Computed values

DFT (r2SCAN) run on Y5ZrZn4 intermetallic [P4/mmm] finished: ρλ along the worst axis = 29.8 ×10⁻¹⁶ Ω m²
DFT (r2SCAN) run on MnNi2 intermetallic [Pnma] finished: ρλ along the worst axis = 14.6 ×10⁻¹⁶ Ω m², spin polarisation of the current = 74 %
DFT (r2SCAN) run on La5RuIn2 [Pbam] finished: ρλ along the worst axis = 32.3 ×10⁻¹⁶ Ω m²
DFT (r2SCAN) run on Hf2TiPt9 intermetallic [P4/mmm] finished: ρλ along the worst axis = 74.3 ×10⁻¹⁶ Ω m²
DFT (r2SCAN) run on YbMnIrGe2 [I-4m2] finished: ρλ along the worst axis = 29.7 ×10⁻¹⁶ Ω m², spin polarisation of the current = 22 %
DFT (r2SCAN) run on palladium silver sulfide Pd2AgS [P21/c] finished: ρλ along the worst axis = 23.5 ×10⁻¹⁶ Ω m²
DFT (r2SCAN) run on ZnGa5Al2 [P-1] finished: ρλ along the worst axis = 7.53 ×10⁻¹⁶ Ω m²
DFT (r2SCAN) run on platinum silver boride Pt4AgB [C2/c] finished: ρλ along the worst axis = 18.2 ×10⁻¹⁶ Ω m²
r2SCAN+rVV10 run on barium silver indium telluride BaAg2InTe4 [I-42m] finished: ρλ along the worst axis = 132 ×10⁻¹⁶ Ω m²
DFT (r2SCAN) run on V3Mo2Cr2 intermetallic [C2/m] finished: ρλ along the worst axis = 15.4 ×10⁻¹⁶ Ω m²
DFT (r2SCAN) run on Co2RhIr3 [R-3m] finished: ρλ along the worst axis = 14.1 ×10⁻¹⁶ Ω m²
DFT (r2SCAN) run on W3Mo5 intermetallic [Amm2] finished: ρλ along the worst axis = 9.02 ×10⁻¹⁶ Ω m²
DFT (r2SCAN) run on Y3Ir2PtIn3 intermetallic [P-62m] finished: ρλ along the worst axis = 25.6 ×10⁻¹⁶ Ω m²
DFT (r2SCAN) run on Zr3AgGa3 intermetallic [C2/m] finished: ρλ along the worst axis = 32.6 ×10⁻¹⁶ Ω m²
DFT (r2SCAN) run on LaNiRhGaAs [P4/nmm] finished: ρλ along the worst axis = 15.5 ×10⁻¹⁶ Ω m²
DFT (r2SCAN) run on Zr2NiZn3 [P63/mmc] finished: ρλ along the worst axis = 19.2 ×10⁻¹⁶ Ω m², spin polarisation of the current = -18 %